Computed values

1. Zr2ScRh3 (Immm, no. 71): PBEsol unit cell volume 206.0 Å³, number of formula units Z 2, volume per atom 17.17 Å³
2. Cu2GaN2I (I-4m2): SevenNet-l3i5 (machine-learned potential) unit cell volume 169.1 Å³, number of atoms in the cell 12